First-principles data

Crystal & Space group & Functional & ρ_calc [g/cm³] & Formation energy with respect to competing phases [meV atom⁻¹] & Cohesive energy [eV/atom] & DOS at the Fermi level [per eV per atom] \\
\hline
MnGa3 & P4_2/mnm, #136 & r2SCAN & 6.61 & 66 & 3.03 & 0.14 \\